First-principles data

| Formula | Space group | Functional | Result | experiment |
|---|---|---|---|---|
| Mn$_{3}$Ba$_{5}$O$_{12}$F | P6$_{3}$/m | r2SCAN+U | shear modulus 26.9 GPa; Young's modulus 71.2 GPa; Poisson ratio 0.32; density 4.81 g/cm³; hydrostatic bulk modulus 65.9 GPa; universal anisotropy index 0.05 | - |
| Ca4WSb4O13 | P4/m | r2SCAN+rVV10 | shear modulus 22 GPa; Young's modulus 58 GPa | - |
| RhTi$_{4}$Zr | C2/m | DFT-r2SCAN | shear modulus 57.7 GPa; Young's modulus 150 GPa; Poisson ratio 0.30; density 6.17 g/cm³; hydrostatic bulk modulus 127 GPa; universal anisotropy index 0.15 | - |
| BiSbCl6 | Pmn21 | DFT-r2SCAN | shear modulus 6 GPa; Young's modulus 14 GPa | - |
| Ag$_{5}$F | Cm | DFT-r2SCAN | shear modulus 17.8 GPa; Young's modulus 50.0 GPa; Poisson ratio 0.41; density 9.41 g/cm³; hydrostatic bulk modulus 88.2 GPa; universal anisotropy index 1.7 | - |
| Po | Pm-3m | r2SCAN+rVV10 | shear modulus 9.0 GPa; Young's modulus 25.5 GPa; Poisson ratio 0.42; density 9.51 g/cm³; hydrostatic bulk modulus 52.7 GPa; universal anisotropy index 17 | density 9.32 g/cm³ (α, cubic, 293 K) |
| Al$_{2}$GaTi$_{2}$ | P4/m | DFT-r2SCAN | shear modulus 85.0 GPa; Young's modulus 206 GPa; Poisson ratio 0.21; density 4.63 g/cm³; hydrostatic bulk modulus 119 GPa; universal anisotropy index 0.38 | - |
| Cu5Al | Cmmm | DFT-r2SCAN | shear modulus 53.3 GPa; Young's modulus 143 GPa; Poisson ratio 0.35; density 8.04 g/cm³; hydrostatic bulk modulus 155 GPa; universal anisotropy index 3.3 | - |